Calculated properties

orthorhombic CaIrGa3Al (No. 51); DFT-r2SCAN; interband ε2 (0.5 eV) 18; interband ε2 (0.75 eV) 12; interband ε2 (1 eV) 13; interband ε2 (1.25 eV) 13; interband ε2 (1.5 eV) 16; interband ε2 (2 eV) 31
tetragonal MgNbNi2 (No. 123); DFT-r2SCAN; interband ε2 (0.5 eV) 62; interband ε2 (0.75 eV) 58; interband ε2 (1 eV) 44; interband ε2 (1.25 eV) 30; interband ε2 (1.5 eV) 26; interband ε2 (2 eV) 16
monoclinic Ni4AlGe3 (No. 8); DFT-r2SCAN; interband ε2 (3 eV) 11; interband ε2 (5 eV) 13
tetragonal Hf2Pt9Ag (No. 123); DFT-r2SCAN; interband ε2 (0.5 eV) 41; interband ε2 (0.75 eV) 30; interband ε2 (1 eV) 28; interband ε2 (1.25 eV) 21; interband ε2 (1.5 eV) 25; interband ε2 (2 eV) 37
cubic Mn2ZrAl (No. 225); DFT-r2SCAN; interband ε2 (3 eV) 11; interband ε2 (5 eV) 8.4
hexagonal Ta5Al3B (No. 193); DFT-r2SCAN; interband ε2 (0.5 eV) 69; interband ε2 (0.75 eV) 41; interband ε2 (1 eV) 30; interband ε2 (1.25 eV) 27; interband ε2 (1.5 eV) 26; interband ε2 (2 eV) 26
tetragonal Mg3Rh4Si (No. 139); DFT-r2SCAN; interband ε2 (0.5 eV) 25; interband ε2 (0.75 eV) 19; interband ε2 (1 eV) 18; interband ε2 (1.25 eV) 17; interband ε2 (1.5 eV) 17; interband ε2 (2 eV) 16
monoclinic ScPdZn11 (No. 12); DFT-r2SCAN; interband ε2 (0.5 eV) 108; interband ε2 (0.75 eV) 61; interband ε2 (1 eV) 41; interband ε2 (1.25 eV) 30; interband ε2 (1.5 eV) 24; interband ε2 (2 eV) 19
trigonal Hf4CP2N (No. 164); DFT-r2SCAN; interband ε2 (0.5 eV) 28; interband ε2 (0.75 eV) 12; interband ε2 (1 eV) 18; interband ε2 (1.25 eV) 23; interband ε2 (1.5 eV) 23; interband ε2 (2 eV) 18
monoclinic Y4CO3 (No. 13); DFT-r2SCAN; interband ε2 (0.5 eV) 29; interband ε2 (0.75 eV) 11; interband ε2 (1 eV) 6.1; interband ε2 (1.25 eV) 3.3; interband ε2 (1.5 eV) 2.0; interband ε2 (2 eV) 0.76
Ni2IrZn8 (C2/m); DFT-r2SCAN; interband ε2 (0.5 eV) 75; interband ε2 (0.75 eV) 48; interband ε2 (1 eV) 46; interband ε2 (1.25 eV) 28; interband ε2 (1.5 eV) 21; interband ε2 (2 eV) 16
tetragonal Y4PtZn3 (No. 123); DFT-r2SCAN; interband ε2 (0.5 eV) 45; interband ε2 (0.75 eV) 30; interband ε2 (1 eV) 28; interband ε2 (1.25 eV) 23; interband ε2 (1.5 eV) 18; interband ε2 (2 eV) 14
hexagonal Ir2Si3 (No. 194); DFT-r2SCAN; interband ε2 (0.5 eV) 32; interband ε2 (0.75 eV) 37; interband ε2 (1 eV) 19; interband ε2 (1.25 eV) 17; interband ε2 (1.5 eV) 15; interband ε2 (2 eV) 11
La2RhPdAs2O2 (P-4m2); DFT-r2SCAN; interband ε2 (0.5 eV) 13; interband ε2 (0.75 eV) 12; interband ε2 (1 eV) 5.4; interband ε2 (1.25 eV) 1.7; interband ε2 (1.5 eV) 0.55; interband ε2 (2 eV) 3.9
Rh2Ga5 (C2/c); DFT-r2SCAN; interband ε2 (0.5 eV) 22; interband ε2 (0.75 eV) 26; interband ε2 (1 eV) 24; interband ε2 (1.25 eV) 31; interband ε2 (1.5 eV) 34; interband ε2 (2 eV) 25
cubic TaFe4Al (No. 216); DFT-r2SCAN; interband ε2 (3 eV) 18; interband ε2 (5 eV) 9.4